DFT results

We ran DFT-r2SCAN on ScZrAsP (space group P4/mmm, tetragonal) and found that its average Bader charge of Sc is 1.64 e, its average Bader charge of Zr is 1.79 e, its average Bader charge of As is -1.68 e and its average Bader charge of P is -1.75 e.
We ran DFT-r2SCAN on Ba2Pt3Sn4Ge (space group P-4m2, tetragonal) and found that its average Bader charge of Ba is 1.29 e, its average Bader charge of Pt is -1.28 e, its average Bader charge of Sn is 0.42 e and its average Bader charge of Ge is -0.41 e.
When BaMg2Sb2 (space group Pnma, orthorhombic) is calculated with r²SCAN+rVV10, the average Bader charge of Ba is 1.36 e, the average Bader charge of Mg is 1.54 e and the average Bader charge of Sb is -2.22 e.
We ran r²SCAN+rVV10 on In2I2Br (space group P1, triclinic) and found that its average Bader charge of In is 0.82 e, its average Bader charge of I is -0.52 e and its average Bader charge of Br is -0.59 e.